Simulation summary

[DFT-r2SCAN] TiAl3-type TaPd3(001) slab, outermost layer a half-occupied layer of Pd, subsurface TaPd: perpendicular relaxation of the outermost palladium atoms away from the slab's central plane = -0.23 Å
[an optimally tuned hybrid with spin-orbit coupling] (As4SeS2)(As4S3)2 in Cm: computed Eg = 3.02 eV
[DFT-r2SCAN] Ba3SrNb2O9 in P63/m, (10-14) surface, ending in 2 O over O, from the bulk band edges: surface electron affinity χ = 1.48 eV
[r2SCAN+rVV10 shifted to the HSE06 gap] Rb2Hg2SnTe4 in C2/m: refractive index n (λ → ∞) = 3.08, ion-clamped dielectric constant = 9.50, refractive index at 589 nm = 3.57, long-wavelength refractive-index anisotropy = 0.384, birefringence Δn at 589 nm = 0.490, lowest photon energy with direct absorption coefficient α_dir ≥ 1 μm⁻¹ = 1.23 eV